Simulation summary

- RhGeTe in P21/c: r2SCAN shifted to the HSE06 gap calculated absorption edge offset above Eg 0.35 eV, direct absorption onset at α = 10 μm⁻¹ 1.27 eV, direct absorption coefficient at 589 nm 37 per μm, ideal solar cell efficiency η (thickness L = 0.5 μm, direct absorption) 17.3 %
- ZnPd2Ti in I4/mmm: PET-OMAD-S (machine-learned potential) elastic stiffness constant C44 80.84 GPa, isotropic Poisson ratio (VRH) 0.336
- ZnV5 in Cmmm: r²SCAN G 59.5 GPa, elastic modulus 155 GPa, Poisson ratio (ν) 0.30, ρ_calc 6.46 g/cm³, B 130 GPa, A^U 0.64
- InPd4Lu in F-43m, at the lattice parameters of LuCu4In: TASK calculated bandgap energy 0.00 eV
- CuMgKSe2 in P2/c, under 6 GPa pressure: r2SCAN+SOC atomic volume 21.9 A^3/atom
- Sn4ZnAg3La2 in P-4m2: r²SCAN formation enthalpy -0.46 eV/atom
- Hf3SiO8 in I-42m, Al on Hf's site, site 4d at 0 0.5 0.25: r2SCAN with HSE06 band edges PL band width W(300 K) for electron capture by the 0 state 0.72 eV
- Be3ZnSe4 in P-43m: HSE calculated bandgap energy 3.56 eV
- Ni2Ca2Ge in C2/c: r²SCAN Ca-site Vzz 3.39 ×10²¹ V/m², EFG asymmetry (Ca) 0.79, absolute value of eQV_zz/h at the calcium nucleus 3.34 MHz, highest Ca NQR frequency 0.669 MHz, Ni-site Vzz 3.52 ×10²¹ V/m², EFG asymmetry (Ni) 0.91
- RhCrTe4 in P2/m: r2SCAN+rVV10 Te 5p electron count per atom (filled states) 4.2, centre of gravity of the occupied Te 5p states with respect to the Fermi energy -2.93 eV
- Zn2PtBa8 in C2/m: r2SCAN+rVV10 distance to the convex hull 61 meV/atom, atomisation energy per atom 2.69 eV/atom, ρ_calc 4.26 g/cm³, SOC-corrected formation energy -0.200 eV/atom
- V2BiLuO8 in I-4: PET-OMat-S (machine-learned potential) (remark: without LO-TO splitting) maximum zone-center phonon frequency (no LO-TO splitting) 794 cm⁻¹